DFT results

According to r²SCAN, monoclinic CaAl2TaS6 in P2/m has a total magnetic moment of 0.00 μB/formula unit.
According to r²SCAN, SrLaCuCoO5 in Pmm2 has a magnetic moment per formula unit of 0.00 μB.
At the r²SCAN level, GdCr2SbO6 in Pc shows a magnetic moment per formula unit of 7.0 μB.
According to r²SCAN, tetragonal Ti2TcAl in P4/mmm has a magnetic moment of 0.00 μB per formula unit.
At the r2SCAN+rVV10 level, TaSi2N4 in P-6m2 (remark: the magnetic order is undecided) shows a magnetic moment per formula unit of 0.87 μB.
At the r2SCAN+D4 level, SbPSeS2 in P21/c shows a net magnetic moment of 0.00 μB per formula unit.
According to HSE06+D3, tetragonal Zn2GeS4 in I-42m has a magnetic moment of 0.00 μB/formula unit.
At the r²SCAN level, tetragonal CoPd4Zn5 in P4/mmm shows a magnetic moment of 0.00 μB per formula unit.
According to vdW-DF2, Ca2CoO3 in Immm has a total magnetic moment per formula unit of 1.00 μB.
According to HSE06, Sr3Ta2O8 in R-3m has a net magnetic moment of 0.00 μB/formula unit.
According to r²SCAN, NaTl3Se4 in P4/mcc has a magnetic moment of 0.00 μB per formula unit.
At the r²SCAN level, orthorhombic LiHgVO4 in I212121 shows a net moment per formula unit of 0.00 μB.